Calculated properties

Task: estimate the r2SCAN+rVV10 result for Ba2CaP2 in Ibam.
Answer: unit cell volume (20 atoms) 662.4 Å³